{"compound": "FeCo2", "space_group": "#139", "method": "PBE", "total magnetic moment [μB/formula unit]": 5.76}
{"compound": "Ni3Pd", "space_group": "Fmmm", "method": "LDA", "remark": "another spin order may be lower", "total magnetic moment [μB/formula unit]": 2.21}
{"compound": "InRhO3 perovskite", "method": "r2SCAN", "total magnetic moment [μB/formula unit]": 0.00}
{"compound": "Cs2Te2Se", "space_group": "#9", "method": "PBEsol", "total magnetic moment [μB/formula unit]": 0.00}
{"compound": "LiScB2C2", "space_group": "#36", "method": "r2SCAN", "total magnetic moment [μB/formula unit]": 0.00}
{"compound": "HgPd2PtS4", "space_group": "#14", "method": "r2SCAN", "total magnetic moment [μB/formula unit]": 0.00}
{"compound": "InGaO3", "space_group": "R3m", "method": "r2SCAN", "total magnetic moment [μB/formula unit]": 0.00}
{"compound": "Y2Ni2Ga2O9", "space_group": "#55", "method": "r2SCAN", "remark": "another spin order may be lower", "total magnetic moment [μB/formula unit]": 2.00}
{"compound": "tetragonal double perovskite Sr2CaWO6", "method": "r2SCAN", "total magnetic moment [μB/formula unit]": 0.00}
{"compound": "TiMoS3Te", "space_group": "#156", "method": "mBEEF", "total magnetic moment [μB/formula unit]": 0.10}
{"compound": "K2CrReO6", "space_group": "Fm-3m", "method": "r²SCAN+U", "total magnetic moment [μB/formula unit]": 0.00}
{"compound": "Mn2Ti3N5", "space_group": "#123", "method": "r2SCAN", "total magnetic moment [μB/formula unit]": 0.00}
{"compound": "Pd3AgGe", "space_group": "Pbcm", "method": "r2SCAN", "total magnetic moment [μB/formula unit]": 0.00}
{"compound": "TiOBr", "space_group": "#59", "method": "revPBE+D3", "total magnetic moment [μB/formula unit]": 0.00}
{"compound": "AlTaO4", "space_group": "#65", "method": "HSE06", "total magnetic moment [μB/formula unit]": 0.00}
{"compound": "Mn2IrNi", "space_group": "#12", "method": "r²SCAN+rVV10", "total magnetic moment [μB/formula unit]": 0.00}